Task: estimate the HSE06 result for Ga₃AlSb₄ (Amm2).
Answer: unit cell volume 464.6 Å³ and number of formula units Z 2

Task: estimate the r2SCAN result for RbF2 (I4/mmm).
Answer: unit-cell volume (Z = 4) 237.0 Å³

Task: estimate the LDA result for Ag₂Si (P4/nmm).
Answer: cell volume 97.68 Å³, number of formula units Z 2 and volume per atom 16.28 Å³

Task: estimate the optB88-vdW result for Rb₂SeI₄ (I4/mmm).
Answer: unit cell volume 638.4 Å³ and number of atoms in the cell 14

Q: What does SevenNet-0 (machine-learned potential) give for SnTi₂O₆ (C222)?
A: The unit cell volume (18 atoms) is 386.0 Å³.

Task: estimate the PBEsol result for Sr₂Mg₃AsP₇ (Cm).
Answer: unit cell volume 543.7 Å³ and number of atoms in the cell 26

Q: What does MACE-MPA-0 (machine-learned potential) give for Mg₅Zn₃O₈ (R3m)?
A: The unit cell volume (hexagonal axes) is 475.7 Å³ and the number of atoms in the cell is 48.

Task: estimate the HSEsol result for In₂PN (I4̄2d).
Answer: unit cell volume (Z = 4) 310.7 Å³ and volume per atom 19.42 Å³

Q: What does r2SCAN+rVV10 give for Sn₄SCl₆ (Cm)?
A: The unit-cell volume (22 atoms) is 577.7 Å³.

Q: What does PBEsol give for CsLaCdTe3 (Cmcm)?
A: The unit-cell volume (Z = 4) is 926.8 Å³.

Task: estimate the SCAN result for Zn₂SSe (P4̄m2).
Answer: cell volume 167.2 Å³ and number of formula units Z 2

Q: What does PBEsol give for tantalum arsenide (F4̄3m)?
A: The cell volume is 189.2 Å³ and the number of formula units Z is 4.